Simulation summary

Crystal & Space group & Functional & Result \\
\hline
Li3O4U & I4/mmm & r²SCAN+U & mean phonon frequency (Li) 314 cm-1; mean phonon frequency (U) 149 cm-1; mean phonon frequency (O) 358 cm-1 \\
half-Heusler MgNiSb & - & r2SCAN meta-GGA & mean phonon frequency (Mg) 237 cm-1; mean phonon frequency (Ni) 167 cm-1; mean phonon frequency (Sb) 128 cm-1 \\
Cs2Mg(SCN)4·2H2O & C2/c & r²SCAN+rVV10 & mean phonon frequency (Cs) 57 cm-1; mean phonon frequency (Mg) 303 cm-1; mean phonon frequency (C) 760 cm-1; mean phonon frequency (O) 376 cm-1; mean phonon frequency (N) 554 cm-1; mean phonon frequency (H) 1638 cm-1 \\
Co8Ir & I4/mmm & r2SCAN meta-GGA & mean phonon frequency (Co) 203 cm-1; mean phonon frequency (Ir) 131 cm-1 \\
L12 FeNi3 & - & r2SCAN meta-GGA & mean phonon frequency (Fe) 216 cm-1; mean phonon frequency (Ni) 211 cm-1 \\
CaH2O12P4 & P21/c & r2SCAN meta-GGA & mean phonon frequency (Ca) 225 cm-1; mean phonon frequency (H) 1540 cm-1; mean phonon frequency (P) 636 cm-1; mean phonon frequency (O) 524 cm-1 \\
O6Pt3Zn & Cmmm & r2SCAN meta-GGA & mean phonon frequency (Zn) 138 cm-1; mean phonon frequency (Pt) 193 cm-1; mean phonon frequency (O) 530 cm-1 \\
Ag6F12Hf & R-3 & r2SCAN meta-GGA & mean phonon frequency 179 cm-1; Debye temperature of the mean phonon frequency 344 K; widest phonon gap 102 cm-1; zero point energy 33.3 meV/atom; isochoric specific heat at 298 K 0.413 J/(g K) \\